First-principles data

78.6In2O3-10.7SiO2-10.7ZnO glass (mol%)
functional: r2SCAN+rVV10
remark: a learned potential made the glass
vibrational entropy at room temperature: 2.65 k_B per atom
zero-point energy per atom: 62.7 meV/atom